First-principles data

[r²SCAN with HSE06 band edges] YOF [Pnma], F on O's site (remark: further charges may be stable): ε(0/+1) − Ev = 5.45 eV, Ec − ε(0/+1) = 1.21 eV, ε(-1/0) − Ev = 5.61 eV, Ec − ε(-1/0) = 1.05 eV
[r²SCAN+rVV10 with HSE06 band edges] monoclinic Sn₃F₈ [P2₁/c], O replacing F, site 4e at 0.31 0.04 0.14: ε(-1/0) − Ev = 1.92 eV, Ec − ε(-1/0) = 2.58 eV